Simulation summary

## Ti5Si (R32)
r2SCAN results
total spin moment: 0.00 μB/formula unit

## Y4ZnSe3 (I4/mmm)
r2SCAN results
net moment: 0.00 μB/formula unit

## In(NH3)2F3 (C2/m)
HSE06+D3 results
magnetic moment: 0.00 μB per formula unit

## ScCo2Sn (Fm-3m)
optB86b-vdW results
remark: other calculations of this phase find no net moment
net moment: 1.03 μB/formula unit

## Sr3Au2Te2 (R-3m)
r2SCAN results
magnetic moment: 0.00 μB/formula unit

## CuScHf2N4 (P-3m1)
r2SCAN results
magnetic moment per formula unit: 0.00 μB

## MnCo4Al2In (Pmmm)
mBEEF results
remark: another spin order may be lower
magnetic moment: 5.87 μB/formula unit

## VAu6Li (P4/mmm)
PBEsol results
total magnetic moment: 0.00 μB/formula unit

## PbMn2I6 (C2/m)
HSE12s results
remark: other calculations of this phase find no net moment
total spin moment: 10.00 μB/formula unit

## Cu3TaSe2S2 (Cmm2)
r2SCAN results
total spin moment: 0.00 μB per formula unit

## In2SbSe2 (R-3m)
r2SCAN+rVV10 results
total magnetic moment per formula unit: 0.00 μB

## La2CoAg3Si4 (C222)
mBEEF results
remark: not the ground state
magnetic moment per formula unit: 1.72 μB